DFT results

[MS-B86bl] TiPt2Se6 in P-3m1, under 4 GPa: density of states within about 0.2 eV of the Fermi energy = 0.233 states/eV per atom